Computed values

formula, space group, theory, remark, net magnetic moment per formula unit [μB]
WCoIr intermetallic, Imm2, HSE06 hybrid DFT, doubtful: it relaxed to a cell whose proportions differ from the given one's by over 8%; another spin order may be lower, 1.89